Calculated properties

DFT (LDA) gives hexagonal gallium arsenide in P63/mmc a unit cell volume of 73.37 Å³ and a number of formula units Z of 2.

r2SCAN+rVV10 predicts that rhombohedral AlGaMg3O6 in R3m has a unit cell volume (hexagonal axes, 33 atoms) of 354.0 Å³ and a volume per atom of 10.73 Å³.

PET-OMAD-S (machine-learned potential) gives alpha-sodium cobalt oxide a unit cell volume (hexagonal axes, 12 atoms) of 111.6 Å³.

DFT-PBEsol predicts that orthorhombic Pb3S4Sn in Cmmm has a unit cell volume of 403.1 Å³ and a number of formula units Z of 2.